Computed values

- potassium cobalt fluoride K3CoF6 (space group Fm-3m), gap: own, wavelength: 589, thickness: 500: r2SCAN with independent particles and r2SCAN's gap, at long wavelengths static refractive index in the independent-particle approximation 1.52, independent-particle birefringence Δn in the long-wavelength limit 0.000
- silver zinc germanide Ag2ZnGe (space group F-43m): PET-OMat-S (machine-learned potential) (remark: without LO-TO splitting) ω_max(Γ) 121 1/cm
- Pd2CuIn intermetallic (space group P-6m2), keeping the Ag2CuIn lattice: r2SCAN ρλ along the c-axis 12.23 10⁻¹⁶ Ω m²
- ZnBaSbF (space group P4/nmm), keeping the SrZnSbF lattice: LDA calculated band gap Eg 0.0 eV
- MoFeO4Br (space group P4/nmm): r2SCAN+U magnetic moment per atom 0.0 μ_B/atom
- Hg3SO4 (space group P2/c): r2SCAN+rVV10 magnetic moment per atom 0.0 μ_B/atom
- ReRu9 intermetallic (space group P-6m2): PBEsol mean density of states in a window of roughly ±0.2 eV centred on EF 0.785 states/eV per atom
- sodium titanium chloride NaTi2Cl6 (space group P-31m): rev-vdW-DF2 (remark: the magnetic order is undecided) maximum on-site magnetic moment 1.13 Bohr magnetons, μ0M 0.17 T, magnitude of the spin polarization at the Fermi level 100 %, FM stabilisation energy against the most favourable competing order 1 meV per magnetic atom
- In7P6As (space group R3m), +1.6% biaxial strain in the (0001) plane: PBEsol (remark: doubtful: the gap is so narrow that the bands may be inverted) orientationally averaged effective hole mass (harmonic average) 0.071 mₑ
- lithium magnesium vanadium oxide LiMgVO4 (space group Cmcm): r2SCAN ρ 3.24 g/cc, cohesive energy of the solid 5.50 eV atom⁻¹
- Li3Ge4Cl11 (space group C2), gap: HSE06, wavelength: 589, thickness: 500: r2SCAN+D4 calculated Kane parameter Ep for the transition across the lowest direct bandgap 1.90 eV
- AlSbO4 (space group P-42_1m), Be substitutional on Al (Be_Al): r2SCAN, against HSE06's band edges EC − ED 3.66 eV, dopant acceptor ionisation energy (Ea − Ev) 1.25 eV, deepest defect energy level (above the VBM or below the CBM, whichever is closer) 1.25 eV
- calcium nitride Ca2N (space group P-3m1): r2SCAN+rVV10 calculated band gap Eg 0.0 eV
- barium silver molybdenum oxide Ba2AgMoO6 (space group P4/mnc): r2SCAN+U calculated band gap Eg 0.0 eV
- 1T-NiTe2 (space group P-3m1): r2SCAN+rVV10 charge-current spin polarization Pj (majority spin positive) 0.0 %, √⟨v_F²⟩ 6.34 10⁵ m/s, min. plasma freq. over all directions 4.83 eV, ρ0λ 14.0 10⁻¹⁶ Ω m², ρλ along the best axis 13.6 10⁻¹⁶ Ω m², ρλ along the worst axis 14.2 10⁻¹⁶ Ω m²
- rubidium lutetium selenide RbLuSe2 (space group P6_3/mmc): r2SCAN+rVV10 E_form -2.0 eV atom⁻¹